First-principles data

With DFT (r2SCAN), we obtain for Ba3Am2O7 in I4/mmm an E_above_hull of 14 meV atom⁻¹, an E_coh per atom of 5.56 eV/atom, a DOS at the Fermi level of 0.16 per eV per atom, an unrenormalised electronic heat capacity coefficient of 4.4 mJ/(mol K²), a ρ_calc of 7.83 g/cm^3 and a formation energy E_f calculated with spin–orbit coupling (SOC) of -3.081 eV/atom.
With DFT (r2SCAN), we obtain for Mn2AsTe in P-6m2 an E_above_hull of 124 meV atom⁻¹, an E_coh per atom of 3.30 eV/atom, a DOS at the Fermi level of 0.41 per eV per atom, an unrenormalised electronic heat capacity coefficient of 3.84 mJ/(mol K²), a ρ_calc of 6.22 g/cm^3 and a formation energy E_f calculated with spin–orbit coupling (SOC) of -0.400 eV/atom.
Calculations on Heusler Pd2HfAl in Fm-3m with DFT (r2SCAN) yield an E_above_hull of 0.0 meV atom⁻¹, an E_coh per atom of 5.37 eV/atom, a DOS at the Fermi level of 0.55 per eV per atom, an unrenormalised electronic heat capacity coefficient of 5.16 mJ/(mol K²), a ρ_calc of 10.67 g/cm^3 and a formation energy E_f calculated with spin–orbit coupling (SOC) of -0.834 eV/atom.
With DFT (r2SCAN), we obtain for Mg4VPt15 in P4/mmm an E_above_hull of 1 meV atom⁻¹, an E_coh per atom of 5.46 eV/atom, a DOS at the Fermi level of 0.84 per eV per atom, an unrenormalised electronic heat capacity coefficient of 39.8 mJ/(mol K²), a ρ_calc of 16.97 g/cm^3 and a formation energy E_f calculated with spin–orbit coupling (SOC) of -0.594 eV/atom.
Calculations on YCr6P4 in P-6m2 with DFT (r2SCAN) yield an E_above_hull of 35 meV atom⁻¹, an E_coh per atom of 4.14 eV/atom, a DOS at the Fermi level of 0.32 per eV per atom, an unrenormalised electronic heat capacity coefficient of 8.4 mJ/(mol K²) and a ρ_calc of 5.51 g/cm^3.
Calculations on Mg5TiRh6 in Cmmm with DFT (r2SCAN) yield an E_above_hull of 0.0 meV atom⁻¹, an E_coh per atom of 4.45 eV/atom, a DOS at the Fermi level of 0.41 per eV per atom, an unrenormalised electronic heat capacity coefficient of 11.5 mJ/(mol K²) and a ρ_calc of 7.43 g/cm^3.
With DFT (r2SCAN), we obtain for Sr2IrZn6 in P-3m1 an E_above_hull of 71 meV atom⁻¹, an E_coh per atom of 2.42 eV/atom, a DOS at the Fermi level of 0.40 per eV per atom, an unrenormalised electronic heat capacity coefficient of 8.55 mJ/(mol K²), a ρ_calc of 7.20 g/cm^3 and a formation energy E_f calculated with spin–orbit coupling (SOC) of -0.248 eV/atom.
With r²SCAN+U+rVV10, we obtain for CsCdCo2Br8 in R-3 an E_above_hull of 93 meV atom⁻¹, a DOS at the Fermi level of 0.89 per eV per atom, an unrenormalised electronic heat capacity coefficient of 25.2 mJ/(mol K²) and a ρ_calc of 4.56 g/cm^3.
Calculations on K2NaCeF8 in I-4m2 with DFT (r2SCAN) yield an E_above_hull of 78 meV atom⁻¹, an E_coh per atom of 4.31 eV/atom, a DOS at the Fermi level of 0.54 per eV per atom, an unrenormalised electronic heat capacity coefficient of 15.2 mJ/(mol K²) and a ρ_calc of 3.36 g/cm^3.
With DFT (r2SCAN), we obtain for Zr4NiAu in P4/mcc an E_above_hull of 58 meV atom⁻¹, an E_coh per atom of 5.48 eV/atom, a DOS at the Fermi level of 0.89 per eV per atom, an unrenormalised electronic heat capacity coefficient of 12.54 mJ/(mol K²), a ρ_calc of 8.67 g/cm^3 and a formation energy E_f calculated with spin–orbit coupling (SOC) of -0.364 eV/atom.
With r²SCAN+U, we obtain for Sr4Ca4Co5Fe3O24 in P1 an E_above_hull of 73 meV atom⁻¹, a DOS at the Fermi level of 0.10 per eV per atom, an unrenormalised electronic heat capacity coefficient of 9.6 mJ/(mol K²) and a ρ_calc of 5.09 g/cm^3.
Calculations on La2RhZn in P21/m with DFT (r2SCAN) yield an E_above_hull of 21 meV atom⁻¹, an E_coh per atom of 4.26 eV/atom, a DOS at the Fermi level of 0.70 per eV per atom, an unrenormalised electronic heat capacity coefficient of 6.60 mJ/(mol K²) and a ρ_calc of 7.16 g/cm^3.
Calculations on Sc4NiPt2 in R-3m with DFT (r2SCAN) yield an E_above_hull of 9 meV atom⁻¹, an E_coh per atom of 5.55 eV/atom, a DOS at the Fermi level of 0.56 per eV per atom, an unrenormalised electronic heat capacity coefficient of 9.17 mJ/(mol K²), a ρ_calc of 7.86 g/cm^3 and a formation energy E_f calculated with spin–orbit coupling (SOC) of -0.956 eV/atom.
With DFT (r2SCAN), we obtain for YAgO in Cmce an E_above_hull of 60 meV atom⁻¹, an E_coh per atom of 5.48 eV/atom, a DOS at the Fermi level of 0.35 per eV per atom, an unrenormalised electronic heat capacity coefficient of 2.46 mJ/(mol K²) and a ρ_calc of 6.41 g/cm^3.
With DFT (r2SCAN), we obtain for La3NiGa3Ge2 in P-62m an E_above_hull of 107 meV atom⁻¹, an E_coh per atom of 4.36 eV/atom, a DOS at the Fermi level of 0.49 per eV per atom, an unrenormalised electronic heat capacity coefficient of 10.44 mJ/(mol K²) and a ρ_calc of 6.90 g/cm^3.
With DFT (r2SCAN), we obtain for Sr2NiRhSn4 in Amm2 an E_above_hull of 15 meV atom⁻¹, an E_coh per atom of 3.93 eV/atom, a DOS at the Fermi level of 0.40 per eV per atom, an unrenormalised electronic heat capacity coefficient of 7.52 mJ/(mol K²), a ρ_calc of 6.96 g/cm^3 and a formation energy E_f calculated with spin–orbit coupling (SOC) of -0.585 eV/atom.